DFT results

PBEsol run on orthorhombic ordered Mg₀.₅Cd₀.₅O (Pmmn) finished: formation enthalpy = -1.86 eV atom⁻¹
r²SCAN+rVV10 run on monoclinic NH₄La(C₂O₄)(SO₄)·H₂O (P2₁/c) finished: elastic constant C11 = 96.5 GPa, elastic constant C12 = 42.5 GPa, elastic constant C13 = 36.8 GPa, elastic constant C22 = 48.5 GPa, elastic constant C23 = 36.0 GPa, elastic constant C33 = 48.9 GPa